Within DFT-r2SCAN, Ba3Au (space group P4/mmm) is found to have a net spin moment (with spin-orbit coupling) of 0.25 μB per formula unit. Within DFT-r2SCAN, Hf3ZrNb8 (space group R3m) is found to have a net spin moment (with spin-orbit coupling) of 0.00 μB per formula unit. La3Ag3Au (space group Imm2) was studied in DFT-r2SCAN, where its net spin moment (with spin-orbit coupling) equals 0.53 μB per formula unit. Ni12AlSn3 (space group P4/mmm) was studied in DFT-r2SCAN, where its net spin moment (with spin-orbit coupling) equals 1.11 μB per formula unit. Mn4Fe2SnSi (space group P-4m2) was studied in DFT-r2SCAN, where its net spin moment (with spin-orbit coupling) equals 0.27 μB per formula unit. Within DFT-r2SCAN, Hf2Ni9Zn (space group P4/mmm) is found to have a net spin moment (with spin-orbit coupling) of 1.24 μB per formula unit. Within DFT-r2SCAN, La6InSb (space group P4/mmm) is found to have a net spin moment (with spin-orbit coupling) of 1.79 μB per formula unit. Within DFT-r2SCAN, Nb6AlSn (space group Pm-3) is found to have a net spin moment (with spin-orbit coupling) of 1.39 μB per formula unit. Cs6PaO6 (space group R-3) was studied in r2SCAN+rVV10, where its net spin moment (with spin-orbit coupling) equals 0.91 μB per formula unit. Ba3LaSn2O9 (space group P-3m1) was studied in DFT-r2SCAN, where its net spin moment (with spin-orbit coupling) equals 0.99 μB per formula unit. Within DFT-r2SCAN, Ce4N2Te2S (space group C2/m) is found to have a net spin moment (with spin-orbit coupling) of 3.85 μB per formula unit. Within DFT-r2SCAN, Ba5Sr2Au4 (space group C2/m) is found to have a net spin moment (with spin-orbit coupling) of 0.39 μB per formula unit. Within DFT-r2SCAN, Ir2VGa (space group I4/mmm) is found to have a net spin moment (with spin-orbit coupling) of 0.50 μB per formula unit. Cs2Zn3AcF12 (space group R-3m) was studied in DFT-r2SCAN, where its net spin moment (with spin-orbit coupling) equals 1.00 μB per formula unit. Within DFT-r2SCAN, Ti11Ir4Zn9 (space group Cmmm) is found to have a net spin moment (with spin-orbit coupling) of 2.88 μB per formula unit. KRa4F10 (space group I4/m) was studied in DFT-r2SCAN, where its net spin moment (with spin-orbit coupling) equals 0.67 μB per formula unit.